{"formula": "perovskite copper(II) selenite", "sg": "No. 62", "xc": "r²SCAN shifted to the HSE06 gap", "index of refraction along a at a wavelength of 589 nm": 2.17, "refractive index along the b axis at 589 nm": 2.27, "refractive index along the c axis at 589 nm": 2.09}
{"formula": "Na2AgAs", "sg": "No. 63", "xc": "r²SCAN shifted to the HSE06 gap", "index of refraction along a at a wavelength of 589 nm": 3.22, "refractive index along the b axis at 589 nm": 4.40, "refractive index along the c axis at 589 nm": 3.20}